{"formula": "monoclinic Au10ZnIn6", "sg": "No. 12", "xc": "r²SCAN", "states at the Fermi level [per eV per atom]": 0.29}
{"formula": "rhombohedral La2TeI2", "sg": "No. 166", "xc": "r2SCAN+rVV10", "states at the Fermi level [per eV per atom]": 0.51}
{"formula": "trigonal Y3ZnGa2", "sg": "No. 164", "xc": "r²SCAN", "states at the Fermi level [per eV per atom]": 0.52}
{"formula": "monoclinic TaCoIr", "sg": "No. 12", "xc": "r²SCAN", "states at the Fermi level [per eV per atom]": 0.45}
{"formula": "rhombohedral Sr2MgAl3", "sg": "No. 166", "xc": "r²SCAN", "states at the Fermi level [per eV per atom]": 0.52}
{"formula": "tetragonal BaMg8Zn4", "sg": "No. 139", "xc": "r²SCAN", "states at the Fermi level [per eV per atom]": 0.37}
{"formula": "hexagonal Mg2Ni12P7", "sg": "No. 174", "xc": "r²SCAN", "states at the Fermi level [per eV per atom]": 0.64}
{"formula": "hexagonal CaCdGe", "sg": "No. 189", "xc": "r²SCAN", "states at the Fermi level [per eV per atom]": 0.043}
{"formula": "Hf4VSn3", "sg": "I4/mcm", "xc": "r²SCAN", "states at the Fermi level [per eV per atom]": 0.52}
{"formula": "Zr3TaPd12", "sg": "P4/mmm", "xc": "r²SCAN", "states at the Fermi level [per eV per atom]": 0.54}
{"formula": "monoclinic Cs2Rb3SrBr6", "sg": "No. 12", "xc": "r2SCAN+rVV10", "states at the Fermi level [per eV per atom]": 0.23}
{"formula": "hexagonal Y6PtBi2", "sg": "No. 189", "xc": "r2SCAN+rVV10", "states at the Fermi level [per eV per atom]": 0.55}
{"formula": "tetragonal Pd5Pt4In4", "sg": "No. 87", "xc": "r²SCAN", "states at the Fermi level [per eV per atom]": 0.39}
{"formula": "tetragonal AgAu14Al", "sg": "No. 123", "xc": "r²SCAN", "states at the Fermi level [per eV per atom]": 0.32}
{"formula": "orthorhombic La4RhGe3", "sg": "No. 25", "xc": "r²SCAN", "states at the Fermi level [per eV per atom]": 0.68}
{"formula": "TiAl", "sg": "Cmcm", "xc": "r²SCAN", "states at the Fermi level [per eV per atom]": 0.72}
{"formula": "SrMg2Ag4Zn", "sg": "R-3m", "xc": "r²SCAN", "states at the Fermi level [per eV per atom]": 0.34}
{"formula": "tetragonal YCo2SiB", "sg": "No. 107", "xc": "r²SCAN", "states at the Fermi level [per eV per atom]": 0.40}
{"formula": "rhombohedral Ag3Pt3Te8", "sg": "No. 166", "xc": "r2SCAN+rVV10", "states at the Fermi level [per eV per atom]": 0.57}
{"formula": "triclinic Ag2Au5Ge2", "sg": "No. 2", "xc": "r²SCAN", "states at the Fermi level [per eV per atom]": 0.21}
{"formula": "cubic Sc2RuRh", "sg": "No. 225", "xc": "r²SCAN", "states at the Fermi level [per eV per atom]": 0.47}
{"formula": "monoclinic Zr4ZnIn", "sg": "No. 12", "xc": "r²SCAN", "states at the Fermi level [per eV per atom]": 0.73}
{"formula": "La2Ni7Al12", "sg": "P-6", "xc": "r²SCAN", "states at the Fermi level [per eV per atom]": 0.31}
{"formula": "monoclinic LaYFe2Ge4", "sg": "No. 6", "xc": "r²SCAN", "states at the Fermi level [per eV per atom]": 0.39}